First-principles data

orthorhombic La2Rh2Au (space group Cmmm, no. 65) | r2SCAN meta-GGA | theoretical bandgap energy 0.00 eV